Simulation summary

Calculations on strontium thiogallate (SrGa2S4) (#66) with r2SCAN meta-GGA yield an energy above the convex hull of 14 meV per atom, a cohesive energy per atom of 4.12 eV atom⁻¹ and a density of 3.53 g/cc.
With r2SCAN+rVV10 and r2SCAN, we obtain for Al2AuAgTe4 (#82) a strongest infrared line wavenumber of 312 1/cm, an absolute infrared intensity of the most intense band of 714 km/mol, a total IR intensity of 1735 km/mol and a highest LO frequency of the IR-active modes of 328 1/cm.
With r2SCAN+U, we obtain for ZrFe2O5 (#63) a mean phonon frequency ⟨ω⟩ for Fe atoms of 247 1/cm, a mean phonon frequency ⟨ω⟩ for Zr atoms of 233 1/cm and a mean phonon frequency ⟨ω⟩ for O atoms of 426 1/cm.
Calculations on InSe3 (#1) with r2SCAN+rVV10 yield an elastic stiffness C24 of -1.5 GPa, an elastic stiffness C25 of -0.3 GPa, an elastic stiffness C26 of -1.1 GPa, an elastic stiffness C34 of -4.5 GPa, an elastic stiffness C35 of 2.9 GPa and an elastic stiffness C36 of 1.4 GPa.
With DFT (PBEsol), we obtain for Cd2Zr3O8 (C2/m) (+1.5% biaxial strain in the (010) plane) a conduction-band effective mass of 0.47 mₑ.
Calculations on interstitial H in Ruddlesden-Popper Ba2SnO4 (I4/mmm) with r2SCAN with HSE06 band edges yield a transition level ε(−/+) measured from the VBM of 3.43 eV and a transition level ε(−/+) measured down from the CBM of 0.94 eV.
With vdW-DF3-opt2, we obtain for AlCu2Ta (#225) a min. optical phonon freq. at Γ (imag. as negative) of 149.9 1/cm.
With r2SCAN meta-GGA, we obtain for Pd6Te (R-3m) a density of 11.43 g/cc, an E_hull (compound itself excluded from the hull) of 43 meV per atom, a cohesive energy per atom of 3.97 eV atom⁻¹ and a total density of states (TDOS) at EF of 0.67 per eV per atom.
Calculations on a neutral vacancy on the O sublattice in 2H-silver aluminate (μ_O at the O-rich limit) with r2SCAN meta-GGA yield a formation energy of the unrelaxed defect of 5.81 eV and a net moment change of 0.0 Bohr magnetons.
Calculations on As incorporated on the Zr site in non-crystalline Zr33.33O66.67 (site-to-site average) with HSE06 hybrid DFT (remark: this method failed its lab check; a learned potential made the glass) yield an effective U for charge state 0 of -1.43 eV.
With PET-OMAD-S (machine-learned potential), we obtain for HgBa2Ge (#225) (in the unit cell of Sr2HgGe) a min. optical phonon freq. at Γ (imag. as negative) of 66.80 1/cm.
With r2SCAN meta-GGA, we obtain for Ni5Ta2 (#72) a density of states at the Fermi energy of 0.95 per eV per atom.
Calculations on the (110) surface of chalcopyrite AgGaSe2 (I-42d) (ending in Se over AgGa) with r2SCAN+rVV10 yield a surface relaxation Δz of the outer Se atoms (relative to the slab center, outward positive) of 0.44 Å.
Calculations on CuAlPt2W2 (#11) ((2+2) SL) with r2SCAN meta-GGA yield a mean separation ⟨d⟩ between copper and its 12 closest neighbors of 2.701 Å and a mean separation ⟨d⟩ between aluminum and its 12 closest neighbors of 2.694 Å.
With r2SCAN+rVV10 shifted to the HSE06 gap, we obtain for MgCa2Rb3Cl9 (#164) a n(0) of 1.65, a high-frequency dielectric constant of 2.71, a refractive index at 589 nm of 1.67, an optical anisotropy Δn in the long-wavelength limit of 0.000, a birefringence (λ = 589 nm) of 0.000 and an Abbe value of 48.
Calculations on Sr2MnPd4As3 (P-4m2) with r2SCAN meta-GGA yield a computed band gap of 0.00 eV.